First-principles data

orthorhombic TiTb₂O₅ | r2SCAN | heat capacity at 50 K and constant volume 24.0 J/(mol K) | heat capacity at 100 K and constant volume 64.0 J/(mol K) | heat capacity at 200 K and constant volume 124.0 J/(mol K) | heat capacity at 298 K and constant volume 154.4 J/(mol K) | heat capacity at 600 K and constant volume 185.6 J/(mol K) | heat capacity at 1000 K and constant volume 194.4 J/(mol K)
CdSr₂As₂ (No. 36) | first-order quasi-harmonic phonons in HSE06 (with r2SCAN's k-mesh correction) | average linear thermal expansion coefficient at 300 K (HSE06) 14.6 10⁻⁶/K | HSE06 average coefficient of linear thermal expansion between 300 and 1000 K 14.9 10⁻⁶/K | average Grüneisen parameter at 300 K (HSE06) 1.29 | thermal pressure coefficient γ_V at 300 K calculated with HSE06 1.77 MPa/K | Reuss bulk modulus B_R at 300 K (HSE06) 39.1 GPa | constant-pressure heat capacity C_p at 300 K (HSE06) 123.0 J/(mol K)